geikielite (TiMgO3)
functional: PBEsol
unit cell volume (hexagonal axes, 30 atoms): 306.1 Å³
volume per atom: 10.20 Å³

NaRbH2O2 in No. 6
functional: SevenNet-0 (machine-learned potential)
unit cell volume: 103.0 Å³
number of atoms in the cell: 6
volume per atom: 17.16 Å³